We ran Boltzmann equation in r2SCAN, with S's mass set to 79 on Mg2ZnS3 (space group Cc) (temperature: 300, mass of: S, mass: 79.0) and found that its relative weight of four-phonon processes in the scattering of heat-conducting phonons at 300 K after changing the mass of one atomic species (r2SCAN Boltzmann transport) is 12.0 %, its mean free path Λ$_{50}$ at which the normalized cumulative κ$_{lat}$ reaches 0.5 (r²SCAN BTE, one element's mass modified, T = 300 K) is 116.6 nm, its r2SCAN phonon thermal conductivity in the a direction at 300 K from Boltzmann transport theory with one element's mass artificially altered is 17.66 W/(m·K), its κ$_l$,b (300 K, BTE, r2SCAN, mass substitution on one element) is 15.96 W/(m·K) and its phonon thermal conductivity in the c direction at 300 K from the BTE with r2SCAN force constants and one element assigned a different mass is 17.53 W/(m·K).